Task: estimate the r2SCAN meta-GGA result for the 99Ru Mössbauer effect in Bi₂CaO₈Ru [P2/m, #10].
Answer: isomer shift against Ru metal (Ru) -0.06 mm/s, quadrupole coupling (Ru) 0.72 mm/s, field gradient Vzz (Ru) 9.35 ×10²¹ V/m² and field gradient's asymmetry (Ru) 0.46

Task: estimate the PET-OMAD-S+D3(BJ) (machine-learned potential) result for BiBr₆CsSn [P-31m, #162].
Answer: bulk modulus 12 GPa

Q: What does r²SCAN with HSE06 band edges give for the Ir₃Os–amorphous ZrO₂ interface (remark: a learned potential made the glass; doubtful)?
A: The hole barrier is 3.116 eV.

Q: What does r2SCAN meta-GGA give for AgIn₃Y [I4mm, #107]?
A: The volume is 24.3 Å³/atom.